Computed values

r2SCAN predicts that tetragonal CaCoZnGa2 [P4/mmm, No. 123] has an average volume per atom of 18.8 Å3/atom.
r2SCAN gives Sc3SiS2 [Immm] a ρ_a(300 K) of 18 μΩ cm, a 300 K resistivity in the b direction of 16 μΩ cm and a c-axis resistivity at room temperature of 18 μΩ cm.
r2SCAN predicts that tetragonal Ni6SnSe2 [I4mm, No. 107] has a G-modulus of 54.9 GPa, a Young's modulus of 144 GPa, a negative ratio of transverse to axial strain of 0.31, a mass per unit volume of 8.37 g/cm^3, a bulk modulus −V(∂P/∂V) of 129 GPa and a universal anisotropic index of 0.03.
the study of a defect (r²SCAN, along one configuration coordinate) gives the Si_N defect in monoclinic ordered Sc0.25Al0.75N [Cm, No. 8] a FWHM of the defect emission band at room temperature of 0.53 eV and a Huang–Rhys parameter S of the defect center of 8.4.